Within WC, Ti2Mo2AgCu5 (P4mm) is found to have a theoretical bandgap of 0.00 eV. Within TPSS, rhombohedral FeNiF6 (R-3) is found to have a theoretical bandgap of 0.00 eV. Pt5Ni4 (C2/m) was studied in r2SCAN, where its theoretical bandgap equals 0.00 eV. monoclinic Ag2HgGeTe3S (Cm) was studied in HSE06, where its theoretical bandgap equals 0.75 eV.